{"formula": "NaLiGa2Cl8", "sg": "No. 119", "xc": "r2SCAN+rVV10", "m_e* (∥ ab) [m₀]": 0.64, "m_e* along c [m₀]": 0.39}
{"formula": "Na3Hg2IrO6", "sg": "No. 12", "xc": "HSE06", "theoretical band gap E_g [eV]": 0.82}